First-principles data

We ran PBE0 on the La-P pair (La_{Hf}–P_{Si}) in zircon-type hafnium silicate and found that its trap level Et − Ev (+/0) is 0.42 eV and its trap level Et − Ev (0/2-) is 6.33 eV.
When RbBa4Sb3O [I4/mcm] is calculated with r2SCAN+rVV10 and r2SCAN, the mean longitudinal optical phonon energy is 19 meV.
We ran HLE17 on a (100)-oriented surface of InAl₂As₃ [Pmn2₁, #31] (12.3 Å film) and found that its surface electron affinity χ is 4.66 eV.
When Ti₃TaNi₁₂ [P4/mmm, #123] is calculated with r²SCAN, the ħω_p (intraband, unscreened) is 2.79 eV, the minimum unscreened ħω_p over polarizations is 2.56 eV, the ħω of the lowest plasmon is 15.48 eV, the solar absorptance at zero transmittance is 38 %, the visible light transmittance of a 10 nm film is 9 % and the width of the energy range where the principal components of Re ε differ in sign is 0.00 eV.
When ZnTe (zinc telluride) [P6₄22, #181] (+2.4% biaxial strain in the (11-20) plane) is calculated with bond-order (force field) (remark: doubtful: it relaxed to a cell whose proportions differ from the given one's by over 8%), the minimum optical phonon frequency ω_min at the Γ point (imaginary modes negative) is 41.88 cm⁻¹.
When LiLa₄NiO₈ [Cmmm, #65] is calculated with r2SCAN+U and HSE06, the ε∞ is 4.70, the phonon contribution to the static permittivity is 30.5, the refractive index is 2.17, the birefringence δ is 0.079, the reflectance in the transparent region below the gap is 0.136 and the electronic polarizability αe is 24.0 Å³ per formula unit.
We ran HSE on substitutional In on the Cd site (In_{Cd}) in CdZn₃Se₄ [P4̄m2, #115] and found that its trap level Et − Ev (+/0) is 2.09 eV and its trap depth Ec − Et (+/0) is 0.02 eV.
When Cu₂MgSiSe₂S₂ [C2, #5] is calculated with r2SCAN shifted to the HSE06 gap, the calculated energy difference ΔE (absorption onset minus band gap) is 0.09 eV, the lowest photon energy with direct absorption coefficient α_dir ≥ 10 μm⁻¹ is 3.43 eV, the coefficient of direct absorption for 589 nm light is 0.00 per μm and the ideal PCE at 0.5 μm absorber thickness (direct transitions only) is 10.4 %.
We ran r2SCAN+U on Rb₂PuTa₃O₁₂ [R3̄m, #166] and found that its energy above hull (E_hull) is 50 meV/atom and its crystallographic density Dx is 6.52 g/cm^3.
We ran r²SCAN on La3PdAg [C2/m] and found that its La 5d PDOS at EF (states/eV/La atom) is 1.17, its La 4f PDOS at EF (states/eV/La atom) is 0.11, its Pd 4d PDOS at EF (states/eV/Pd atom) is 0.12 and its Ag 4d PDOS at EF (states/eV/Ag atom) is 0.043.
When Ti₂Pt₂PbSi [P4̄m2, #115] is calculated with r²SCAN, the hole effective mass (harmonic mean over directions) is 0.624 m_0.
We ran r2SCAN with HSE06 band edges on interstitial Sc (Scᵢ) in Sc₁₁Nb₃O₂₄ [P1, #1] and found that its unpaired-spin count for q = +3 is 0.00 and its unpaired-spin count for q = +2 is 1.
When Cu₃PO₄ (copper(I) phosphate) [P3̄m1, #164] is calculated with r2SCAN+SOC (remark: The undoped crystal's own electrons and holes change the coefficient by 10 μV/K or more up to 10¹⁹ per cm³ at 600 K and up to 10²⁰ at 900 K, and the second set's often at heavier doping and lower temperature too. Those values, of which some even have their sign reversed, hang on the gap, and on giving electrons and holes the same relaxation time. r2SCAN usually makes a gap too narrow. HSE06 gives these bands a gap of 1.96 eV), the Sa (undoped, 600 K) is -478 μV/K, the Sa (undoped, 900 K) is -351 μV/K, the Seebeck coefficient along c at zero doping and T = 600 K is -350 μV/K and the Seebeck coefficient along c at zero doping and T = 900 K is -185 μV/K.
When double perovskite MgLa₂HfO₆ is calculated with SevenNet-0 (machine-learned potential), the formation enthalpy is -3.41 eV per atom.
We ran r²SCAN on CaYNi₂P₂ [P3̄m1, #164] and found that its product of resistivity and electron mean free path along the least favourable axis is 747 ×10⁻¹⁶ Ω m².
We ran r²SCAN on RbPd₂O₃ [R3̄m, #166] (at 600 K) and found that its third-order force as a percentage of the second-order force for classical thermal displacements is 22, its % of heat-carrying phonon scattering from 4ph processes is 15 and its percentage contribution of tunneling to thermal conductivity is 10.
We ran r2SCAN+SOC on electron carriers in MgTiIrGa [F4̄3m, #216] (remark: The undoped crystal's own electrons and holes change the coefficient by 10 μV/K or more up to 10¹⁹ per cm³ at 900 K, and the second set's often at heavier doping and lower temperature too. Those values hang on the gap, and on giving electrons and holes the same relaxation time. HSE06 gives these bands a gap of 1.49 eV) and found that its maximum S²σ/τ at room temperature is 48 ×10¹⁰ W/(m K² s), its maximum S²σ/τ at 600 K is 77 ×10¹⁰ W/(m K² s) and its maximum S²σ/τ at 900 K is 89 ×10¹⁰ W/(m K² s).
When double perovskite Cs₂NaYBr₆ (+0.8% biaxial strain in the (001) plane) is calculated with PET-OMat-S (machine-learned potential), the strain energy Es is 0.458 meV/atom and the ⟨σ∥⟩ (tension positive) is 0.234 GPa.
When ZnHfN2 [P3m1] is calculated with phonons at Γ and the response to a field (r2SCAN), the static dielectric constant εs (AMSET input) is 33.9 and the ħω_po is 76 meV.
When Mg₄Ga₂N [I4₁/amd, #141] is calculated with r²SCAN, the Im ε_inter at ħω = 3 eV is 17 and the Im ε_inter at ħω = 5 eV is 5.9.
When high-pressure orthorhombic iron tetraphosphide is calculated with r²SCAN (remark: signs depend on the cell's orientation), the ionic contribution to the Pockels coefficient r63 is 0.49 pm/V, the ionic contribution to the Pockels coefficient r41 is 0.09 pm/V and the ionic contribution to the Pockels coefficient r52 is 0.11 pm/V.
We ran r²SCAN on BaSr₂Te₃ [P3̄m1, #164] and found that its formation enthalpy is -2.06 eV per atom.
We ran r²SCAN on TaW₂MoSi₈ [Pmmm, #47] and found that its formation enthalpy is -0.36 eV per atom.
We ran r²SCAN on Rb₂TiCl₅ [P4/mmm, #123] and found that its volume per atom is 30.9 Å^3/atom.
When LiBaBO3 [P213] is calculated with r²SCAN, the crystallographic density Dx is 4.24 g/cm^3, the signed distance to the hull of all other phases (positive above) is 66 meV/atom and the atomization energy per atom is 5.82 eV per atom.
We ran r2SCAN with HSE06 band edges on TaB2 on CdSe(000-1) (remark: this method failed a lab check: a barrier's change between two contacts on one III–V crystal; this method failed a lab check: a barrier's change between two nitrides or other such compounds on Si or Ge) and found that its electron barrier height is 0.49 eV and its hole barrier height is 0.92 eV.
We ran r2SCAN+U on Ba₂PuO₅(OH) [P1, #1] and found that its energy above hull (E_hull) is 50 meV/atom and its crystallographic density Dx is 6.36 g/cm^3.
We ran r²SCAN on scheelite-type lead tungstate and found that its hole effective mass in the ab plane is 1.3 m_0 and its hole effective mass along [001] is 3.6 m_0.
When Mn₂Pt₅Ge [Pbam, #55] is calculated with r²SCAN, the first-neighbor distance r(Pt–Ge) is 2.57 angstrom and the first-neighbor distance r(Mn–Pt) is 2.69 angstrom.
When Sc₆Pd₂S [P2₁/c, #14] is calculated with r²SCAN, the electronic density of states at the Fermi level N(EF) is 0.94 per eV per atom.
When K₃CeNp₂Te₆ [C2/m, #12] is calculated with r2SCAN+rVV10 shifted to the HSE06 gap, the n(589 nm, E ⊥ ab) is 2.43, the refractive index at 589 nm for light polarized along b is 2.76 and the refractive index n along [100] at λ = 589 nm is 3.08.
When GaSi₆₄ [P4̄3m, #215] is calculated with r²SCAN, the average Ga Bader charge is 0.29 e and the average Si Bader charge is 0.00 e.